compound; space group; method; unit cell volume [Å³]; number of atoms in the cell
ErCr6Ge6; Amm2; r2SCAN; 406.6; 26